Simulation summary

Sr2MgAu4In3 [P-4m2] was studied in r2SCAN, where its interband ε2 (0.5 eV) equals 79, its interband ε2 (0.75 eV) equals 38, its interband ε2 (1 eV) equals 30, its interband ε2 (1.25 eV) equals 25, its interband ε2 (1.5 eV) equals 25 and its interband ε2 (2 eV) equals 13.

FeAg2F5 [Immm, #71] was studied in r²SCAN+U, where its field gradient Vzz (Ag) equals 7.99 ×10²¹ V/m², its field gradient's asymmetry (Ag) equals 0.32, its field gradient Vzz (Fe) equals 3.93 ×10²¹ V/m² and its field gradient's asymmetry (Fe) equals 0.06.

Within r2SCAN, Pt2MoGeSi2 [Pmc2_1, #26] is found to have an electrons per atom (filled shells, Ge 4p) of 2.7, a band centre from the Fermi level (filled shells, Ge 4p) of -4.65 eV, an electrons per atom (filled shells, Si 3p) of 2.6 and a band centre from the Fermi level (filled shells, Si 3p) of -4.51 eV.

Within r²SCAN with HSE06 band edges, O vacancy in monoclinic RbTaO3 [C2/m] (site 4i at 0.12 0 0.45, in the growth that favours it most) is found to have a formation energy with Fermi level in mid gap of -1.11 eV.

Within HSE06+SOC, n-type conduction in ZnCd4Te5 [R3m, #160] is found to have a Seebeck coefficient at 300 K (doping 1e+18 per cm³) of -211 μV/K, a Seebeck coefficient at 300 K (doping 1e+19 per cm³) of -71 μV/K and a Seebeck coefficient at 300 K (doping 1e+20 per cm³) of -18 μV/K.

Within r2SCAN, the AuMg2Sr(010) surface [Cmcm, #63] (outermost layer Sr, subsurface 2 Mg) is found to have a surface energy of 0.61 J/m².

A neutral Al vacancy defect (Vac_Al) in AlFe2Ta [P4/mmm, #123] (calculated in a cell of 32 atoms) was studied in HSE06, where its theoretical gap between filled and empty levels equals 0.000 eV.

P6/mmm TaB2(10-12) on R3m InGaZnO4(11-20) was studied in r²SCAN+rVV10 with HSE06 band edges (remark: this method failed a lab check: a barrier's change between two metals on one substrate), where its electron barrier equals 0.14 eV and its hole barrier equals 2.85 eV.

Nb3S5 [P1] was studied in HSE06+SOC, where its undoped Seebeck coefficient (best conducting, 300 K) equals 33 μV/K, its undoped Seebeck coefficient (best conducting, 600 K) equals 21 μV/K, its undoped Seebeck coefficient (best conducting, 900 K) equals 33 μV/K, its undoped Seebeck coefficient (second, 300 K) equals -53 μV/K, its undoped Seebeck coefficient (second, 600 K) equals -7 μV/K and its undoped Seebeck coefficient (second, 900 K) equals 27 μV/K.

RbAgHfTeSeS [P21/m] was studied in r²SCAN+rVV10, where its states at the Fermi level per eV per atom of its element (Ag 4d) equals 0.012, its states at the Fermi level per eV per atom of its element (Hf 5d) equals 0.18, its states at the Fermi level per eV per atom of its element (Te 5s) equals 0.00, its states at the Fermi level per eV per atom of its element (Te 5p) equals 0.084, its states at the Fermi level per eV per atom of its element (Se 4p) equals 0.007 and its states at the Fermi level per eV per atom of its element (S 3p) equals 0.017.

Within r2SCAN, Ga9In2Mg [P4/mmm, #123] is found to have a colour CIELAB (L*) of 95, a colour CIELAB (a*) of 0.00, a colour CIELAB (b*) of -1 and a colour CIELAB (C*) of 1.

A-type gadolinia ((10-10) biaxial strain, ε_∥ = -3.6%, ε_⊥ = 0) was studied in HISS (remark: doubtful: the k-points may have missed a band edge, or a crossing of bands), where its theoretical band gap equals 6.31 eV. When unstrained Gd2O3 (bixbyite, Ia-3) is measured, the band gap is 5.3 eV.

Within PBEsol, Sn2RbCsO3 [R-3m, #166] (-1.6% (10-10) biaxial strain) is found to have a lowest optical phonon at the zone centre (negative if imaginary) of 41.10 cm⁻¹.

Within r2SCAN, SnInPt6 [P4/mmm, #123] is found to have a permittivity at 633 nm (ε1) of 3.3 and a permittivity at 633 nm (ε2) of 42.

Ag2SrBSe4 [I222, #23] was studied in r2SCAN, where its volume equals 22.4 Å³ per atom.

Ti8PdSn2 [C2/m] was studied in r2SCAN, where its elastic constant (C46) equals 11.5 GPa.